We ran r2SCAN meta-GGA on filled skutterudite PrFe₄P₁₂ and found that its isotropic Young's modulus is 309 GPa.